Computed values

According to r2SCAN+D3(BJ)-ATM, the strontium magnesium copper silicide SrMgCuSi2 (I-4m2, No. 119) (on the lattice of SrMgAuSi2) has a DOS within ~0.2 eV of EF of 0.227 states/eV per atom.

At the PBEsol level, intermetallic ZrRh4Au4 (I4/mmm, No. 139) shows a DOS within ~0.2 eV of EF of 1.016 states/eV per atom.

At the HSE06 level, ScSbSe (P4/nmm) shows a DOS within ~0.2 eV of EF of 0.356 states/eV per atom.

At the LDA level, Ga4PNSb2 (Amm2, No. 38) shows a DOS within ~0.2 eV of EF of 0.309 states/eV per atom.

According to HISS, intermetallic PdNi2Al (P4/mmm, No. 123) (-1.5% uniaxial strain along [001]) (remark: doubtful: it relaxed to a cell whose proportions differ from the given one's by over 8%) has a DOS within ~0.2 eV of EF of 0.357 states/eV per atom, a spin polarisation of the electronic states near the Fermi level of -45.39 %, a maximum local spin moment of 0.646 Bohr magnetons, a strain energy per atom of 114.1 meV per atom and a uniaxial stress (+ tensile, − compressive) of 9.877 GPa.

According to r2SCAN, ScSbFe2O6 (R3, No. 146) (on the lattice of ScSbNi2O6) has a DOS within ~0.2 eV of EF of 0.415 states/eV per atom, a spin polarisation of the electronic states near the Fermi level of -100 % and a maximum local spin moment of 3.551 Bohr magnetons.

According to optB88-vdW, the hafnium zirconium titanium silicide HfZrTi2Si2 (Cm, No. 8) has a DOS within ~0.2 eV of EF of 0.518 states/eV per atom.

At the LDA level, intermetallic V3Mo3Ni2 (R32, No. 155) shows a DOS within ~0.2 eV of EF of 1.538 states/eV per atom and a maximum local spin moment of 0.001 Bohr magnetons.

According to PBEsol, intermetallic Zr3V2Zn (P4/mmm, No. 123) (remark: not the ground state; doubtful) has a DOS within ~0.2 eV of EF of 1.553 states/eV per atom, a polycrystalline shear modulus in the Voigt-Reuss-Hill approximation of 31.99 GPa, a VRH-averaged elastic modulus E of 88.26 GPa, a C11 of 158.0 GPa, a C12 of 112.0 GPa and a C13 of 103.2 GPa.

At the rev-vdW-DF2 level, AsSb5 (Cm, No. 8) (-2.4% biaxial strain in the (001) plane, other dimensions held) shows a DOS within ~0.2 eV of EF of 0.198 states/eV per atom, a strain energy per atom of 8.316 meV per atom and a mean in-plane normal stress in the tension-positive convention of -1.805 GPa.

According to OFR2, Ti2PtSe6 (C2/m) (at 6 GPa) has a DOS within ~0.2 eV of EF of 0.165 states/eV per atom.

According to LDA, δ′-dititanium nitride (+2.4% uniaxial strain along [001], other dimensions held) has a DOS within ~0.2 eV of EF of 0.420 states/eV per atom.

According to optB88-vdW, the beryllium silver lead oxide BeAg2PbO4 (I-4, No. 82) has a DOS within ~0.2 eV of EF of 0.435 states/eV per atom.

At the PBEsol level, Mg2ScPd3 (P4/mmm) (+3% uniaxial strain along [110], other dimensions held) shows a DOS within ~0.2 eV of EF of 0.471 states/eV per atom, a strain energy per atom of 7.958 meV per atom and a uniaxial stress (+ tensile, − compressive) of 4.994 GPa.

According to r2SCAN, intermetallic Ti2Al (P6_3/mmc, No. 194) has a DOS within ~0.2 eV of EF of 1.029 states/eV per atom, a polarization-averaged intraband plasma energy of 3.224 eV, an intraband plasma frequency ωp (E ∥ ab) of 2.856 eV, a Drude plasma energy ħω_p along the c axis of 3.856 eV, a mean ρ0 × λ over crystal directions of 13.12 10⁻¹⁶ Ω m² and a basal-plane resistivity scaling figure of merit (ρ0λ) of 15.78 10⁻¹⁶ Ω m².

At the MS-B86bl level, Zn2NiCoZr2Sc2 (I4mm, No. 107) (at 8 GPa) (remark: doubtful: the average over energy may be far from the value at the Fermi level itself, and can even change the other way) shows a DOS within ~0.2 eV of EF of 0.774 states/eV per atom.

According to LAK, intermetallic MgPd5Sn (P4/mmm, No. 123) has a DOS within ~0.2 eV of EF of 0.401 states/eV per atom.

According to PBEsol, intermetallic Mg2Ga2Al3(100) (C2/m, No. 12) (4.7 Å film) has a DOS within ~0.2 eV of EF of 0.407 states/eV per atom.

At the LAK level, intermetallic Pd2AuZn3 (P4/mmm, No. 123) (at 10 GPa) shows a DOS within ~0.2 eV of EF of 0.286 states/eV per atom.

At the r2SCAN+rVV10 level, MoSiO2 (P3m1, No. 156) shows a DOS within ~0.2 eV of EF of 0.300 states/eV per atom and an average band velocity magnitude at EF of 5.878 10⁵ m/s.

According to LDA, intermetallic VCo (Pm-3m, No. 221) (-1.5% uniaxial strain along [111]) has a DOS within ~0.2 eV of EF of 1.512 states/eV per atom, an average band velocity magnitude at EF of 2.431 10⁵ m/s, a spin polarisation of the electronic states near the Fermi level of 25.86 %, a maximum local spin moment of 1.032 Bohr magnetons, a spin-orbit-induced magnetic anisotropy energy (positive for an easy axis) of 0.003 meV per atom and a magnetocrystalline anisotropy energy per unit volume (positive values favor an easy axis) of 0.043 MJ/m³.

At the PBEsol level, a thin film exposing the (110) face of intermetallic MgYPdAu (about 12 Å thick, with Zn for the outermost Au) shows a DOS within ~0.2 eV of EF of 0.630 states/eV per atom.

According to HSE06, the cobalt titanium silicide Co2TiSi2 (I4/mmm, No. 139) (on the lattice of Co2HfSi2) has a DOS within ~0.2 eV of EF of 0.334 states/eV per atom.

According to LDA, the (11-20) surface of V2RhC (P63/mmc) (5.7 Å film) has a DOS within ~0.2 eV of EF of 1.021 states/eV per atom.

According to PBEsol, the calcium gold ruthenium silicide CaAuRuSi2 (I-4m2, No. 119) has a DOS within ~0.2 eV of EF of 0.480 states/eV per atom, a polycrystalline shear modulus in the Voigt-Reuss-Hill approximation of 68.18 GPa, a VRH-averaged elastic modulus E of 174.1 GPa, a C11 of 201.3 GPa, a C12 of 93.44 GPa and a C13 of 90.99 GPa.

According to r2SCAN, RuNiAgAl2 (I4mm) (+2.25% biaxial strain in the (001) plane) (remark: doubtful: the average over energy may be far from the value at the Fermi level itself, and can even change the other way) has a DOS within ~0.2 eV of EF of 0.387 states/eV per atom.

According to PBEsol, intermetallic Pd3Zn (Pm-3m, No. 221) (+0.75% biaxial strain in the (001) plane) has a DOS within ~0.2 eV of EF of 1.022 states/eV per atom, an average band velocity magnitude at EF of 3.606 10⁵ m/s, a strain energy per atom of 0.586 meV per atom and a mean in-plane normal stress in the tension-positive convention of 0.781 GPa.

According to vdW-DF2, HfPdNi2Ge2 (P4mm) has a DOS within ~0.2 eV of EF of 1.000 states/eV per atom.

According to LDA, the yttrium germanide YGe3 (Cmcm, No. 63) (+2% biaxial strain in the (100) plane) has a DOS within ~0.2 eV of EF of 0.340 states/eV per atom.

At the PBEsol level, Fe3Co4Si2 (P-3m1) shows a DOS within ~0.2 eV of EF of 0.619 states/eV per atom, a spin polarisation of the electronic states near the Fermi level of -28.12 % and a maximum local spin moment of 2.727 Bohr magnetons.

At the LDA level, intermetallic AgCuSn (Cc, No. 9) (on the lattice of AgCuAl) shows a DOS within ~0.2 eV of EF of 0.254 states/eV per atom.

At the r2SCAN level, ZrAgAl2 (P4/mmm) (on the lattice of ZrCuAl2) shows a DOS within ~0.2 eV of EF of 0.364 states/eV per atom, an average band velocity magnitude at EF of 6.194 10⁵ m/s, a polarization-averaged intraband plasma energy of 5.092 eV, an intraband plasma frequency ωp (E ∥ ab) of 4.780 eV, a Drude plasma energy ħω_p along the c axis of 5.665 eV and a mean ρ0 × λ over crystal directions of 13.80 10⁻¹⁶ Ω m².